{"formula": "amorphous Si3C7 (2.154 g/cc)", "xc": "r2SCAN+rVV10", "remark": "a learned potential made the glass", "p [GPa]": -1.9}
{"formula": "amorphous carbon (2.3 g/cc)", "xc": "r2SCAN+rVV10", "remark": "a learned potential made the glass", "p [GPa]": 0.0}